Calculated properties

indium arsenate (InAsO4) (#141) (300 K) was studied in r²SCAN, where its median mean free path (MFP) of heat-conducting phonons equals 19 nm, its median phonon group velocity (heat-carrying modes) equals 3.0 km s⁻¹ and its median lifetime of the phonons responsible for heat conduction equals 5.3 ps.

Tb2OS2 (#14) (600 K) was studied in r²SCAN, where its median mean free path (MFP) of heat-conducting phonons equals 20 nm, its median phonon group velocity (heat-carrying modes) equals 2.3 km s⁻¹ and its median lifetime of the phonons responsible for heat conduction equals 7.6 ps.

Within r²SCAN+U, Ba2MnTaO6 (#139) (300 K) is found to have a median mean free path (MFP) of heat-conducting phonons of 28 nm, a median phonon group velocity (heat-carrying modes) of 3.0 km s⁻¹ and a median lifetime of the phonons responsible for heat conduction of 10 ps.

Within r²SCAN, BaEu2ZnO5 (Pnma) (at 300 K) is found to have a median mean free path (MFP) of heat-conducting phonons of 24 nm, a median phonon group velocity (heat-carrying modes) of 2.5 km s⁻¹ and a median lifetime of the phonons responsible for heat conduction of 8.8 ps.

Within r²SCAN, PdAlCr4S8 (#119) (600 K) is found to have a median mean free path (MFP) of heat-conducting phonons of 51 nm, a median phonon group velocity (heat-carrying modes) of 3.0 km s⁻¹ and a median lifetime of the phonons responsible for heat conduction of 13 ps.

Sr3Al4O9 (#2) (600 K) was studied in r²SCAN, where its median mean free path (MFP) of heat-conducting phonons equals 19 nm, its median phonon group velocity (heat-carrying modes) equals 3.2 km s⁻¹ and its median lifetime of the phonons responsible for heat conduction equals 5.2 ps.

Within r²SCAN+rVV10, CaYAgTe2Se (Cmcm) (at 300 K) is found to have a median mean free path (MFP) of heat-conducting phonons of 14 nm, a median phonon group velocity (heat-carrying modes) of 1.7 km s⁻¹ and a median lifetime of the phonons responsible for heat conduction of 7.2 ps.

Within r²SCAN, La2YSbO7 (#74) (300 K) is found to have a median mean free path (MFP) of heat-conducting phonons of 20 nm, a median phonon group velocity (heat-carrying modes) of 3.2 km s⁻¹ and a median lifetime of the phonons responsible for heat conduction of 5.3 ps.

MgTiTeO6 (#163) (600 K) was studied in r²SCAN, where its median mean free path (MFP) of heat-conducting phonons equals 14 nm, its median phonon group velocity (heat-carrying modes) equals 3.5 km s⁻¹ and its median lifetime of the phonons responsible for heat conduction equals 3.8 ps.

AlSiP3 (#62) (600 K) was studied in r²SCAN, where its median mean free path (MFP) of heat-conducting phonons equals 26 nm, its median phonon group velocity (heat-carrying modes) equals 4.3 km s⁻¹ and its median lifetime of the phonons responsible for heat conduction equals 5.1 ps.

BeCdSn2As4 (I-42m) (at 600 K) was studied in r²SCAN+rVV10, where its median mean free path (MFP) of heat-conducting phonons equals 100 nm, its median phonon group velocity (heat-carrying modes) equals 2.1 km s⁻¹ and its median lifetime of the phonons responsible for heat conduction equals 38 ps.

Sr2Bi2O2Se3 (#12) (300 K) was studied in r²SCAN, where its median mean free path (MFP) of heat-conducting phonons equals 8.6 nm, its median phonon group velocity (heat-carrying modes) equals 1.6 km s⁻¹ and its median lifetime of the phonons responsible for heat conduction equals 5.6 ps.

thorium titanate (ThTi2O6) (#15) (300 K) was studied in r²SCAN, where its median mean free path (MFP) of heat-conducting phonons equals 38 nm, its median phonon group velocity (heat-carrying modes) equals 2.8 km s⁻¹ and its median lifetime of the phonons responsible for heat conduction equals 12 ps.

Within r²SCAN, CuAl3P2Se2 (#115) (600 K) is found to have a median mean free path (MFP) of heat-conducting phonons of 18 nm, a median phonon group velocity (heat-carrying modes) of 2.6 km s⁻¹ and a median lifetime of the phonons responsible for heat conduction of 8.3 ps.

Within r²SCAN, V5Se4 (#12) (300 K) is found to have a median mean free path (MFP) of heat-conducting phonons of 40 nm, a median phonon group velocity (heat-carrying modes) of 2.6 km s⁻¹ and a median lifetime of the phonons responsible for heat conduction of 15 ps.

Within r²SCAN+rVV10, Ca5MgSe6 (#12) (300 K) is found to have a median mean free path (MFP) of heat-conducting phonons of 39 nm, a median phonon group velocity (heat-carrying modes) of 2.6 km s⁻¹ and a median lifetime of the phonons responsible for heat conduction of 14 ps.